Simulation summary

Calculations on Ti₄MoCo₅ in No. 123 with r²SCAN yield a C11 of 275 GPa, a C12 of 114 GPa, a C13 of 125 GPa, a C33 of 276 GPa, a C44 of 98.0 GPa and a C66 of 99.0 GPa.
With r²SCAN, we obtain for Sc2ZrO in Cmmm a C11 of 215 GPa, a C12 of 35.1 GPa, a C13 of 59.1 GPa, a C22 of 166 GPa, a C23 of 52.1 GPa and a C33 of 158 GPa.
Calculations on Ca6Ag3Si5 in Cm with r²SCAN yield a C44 of 38.0 GPa, a C55 of 38.2 GPa, a C66 of 28.3 GPa, a C15 of 0.1 GPa, a C25 of 6.8 GPa and a C35 of -1.7 GPa.
Calculations on orthorhombic Ca2Si in Pnma with r²SCAN yield a C44 of 21.8 GPa, a C55 of 22.5 GPa and a C66 of 35.5 GPa.
With r²SCAN, we obtain for TaNb₆Rh in No. 38 a C44 of 82.2 GPa, a C55 of 64.1 GPa and a C66 of 61.9 GPa.
Calculations on Ti₂PtCu in No. 11 with r²SCAN yield a C46 of -9.8 GPa.
With r²SCAN, we obtain for IrPtGe₂ in No. 26 a C11 of 265 GPa, a C12 of 124 GPa, a C13 of 127 GPa, a C22 of 250 GPa, a C23 of 126 GPa and a C33 of 353 GPa.
Calculations on strontium zinc oxysulfide in No. 186 with r²SCAN yield a C11 of 122 GPa, a C12 of 54.2 GPa, a C13 of 47.3 GPa, a C33 of 96.5 GPa and a C44 of 35.6 GPa.
With r²SCAN, we obtain for La₃Ga₂Ge₃ in No. 63 a C11 of 134 GPa, a C12 of 38.9 GPa, a C13 of 38.2 GPa, a C22 of 122 GPa, a C23 of 46.1 GPa and a C33 of 138 GPa.
Calculations on PdAgAu in No. 5 with r²SCAN yield a C44 of 32.6 GPa, a C55 of 35.9 GPa, a C66 of 48.6 GPa, a C15 of 16.6 GPa, a C25 of -17.0 GPa and a C35 of 3.3 GPa.
With r2SCAN+rVV10, we obtain for Ba₃YSb₃ in No. 15 a C44 of 24.2 GPa, a C55 of 18.5 GPa, a C66 of 16.7 GPa, a C15 of -6.3 GPa, a C25 of 1.5 GPa and a C35 of -1.6 GPa.
Calculations on ZrRh₅Ga₄ in No. 123 with r²SCAN yield a C11 of 309 GPa, a C12 of 145 GPa, a C13 of 151 GPa, a C33 of 330 GPa, a C44 of 81.0 GPa and a C66 of 77.5 GPa.
With r²SCAN, we obtain for La₃YTi₄O₁₄ in No. 166 a C11 of 313 GPa, a C12 of 130 GPa, a C13 of 125 GPa, a C33 of 344 GPa, a C44 of 101 GPa and a C14 of 4.7 GPa.
Calculations on Sr₅Pd₂Bi₅ in No. 12 with r2SCAN+rVV10 yield a C46 of -1.1 GPa.
Calculations on CrSb(PO4)2 in P21/m with r2SCAN+U yield a C46 of 5.8 GPa.
With r2SCAN+rVV10, we obtain for C₁₆H₁₂N₂S₂ in No. 11 a C46 of -4.7 GPa.
Calculations on Sr₄Sn₄O₁₁ in No. 6 with r²SCAN yield a C44 of 78.2 GPa, a C55 of 65.2 GPa, a C66 of 68.4 GPa, a C15 of 0.0 GPa, a C25 of -8.2 GPa and a C35 of -1.3 GPa.
With r²SCAN, we obtain for Y2AlB2 in Cmmm a C44 of 118 GPa, a C55 of 117 GPa and a C66 of 115 GPa.
Calculations on monoclinic dicopper tin trisulfide with r²SCAN yield a C46 of -10.9 GPa.
Calculations on VMnFe₆ in No. 200 with r²SCAN yield a C11 of 359 GPa, a C12 of 37.8 GPa and a C44 of 65.2 GPa.
With r²SCAN, we obtain for Ba₃Hf₂TiO₉ in No. 164 a C11 of 320 GPa, a C12 of 99.9 GPa, a C13 of 101 GPa, a C33 of 317 GPa, a C44 of 112 GPa and a C14 of -3.1 GPa.
Calculations on C₄H₈Cl₂O₂Sn in No. 14 with r2SCAN+rVV10 yield a C11 of 17.7 GPa, a C12 of 1.3 GPa, a C13 of 10.1 GPa, a C22 of 38.4 GPa, a C23 of 9.2 GPa and a C33 of 21.1 GPa.
Calculations on C₁₁H₁₄Cl₂O in No. 4 with r2SCAN+rVV10 yield a C11 of 15.0 GPa, a C12 of 7.6 GPa, a C13 of 11.1 GPa, a C22 of 14.3 GPa, a C23 of 10.0 GPa and a C33 of 17.5 GPa.
Calculations on SrPd(SO₄)₂ in No. 148 with r²SCAN yield a C15 of -2.9 GPa.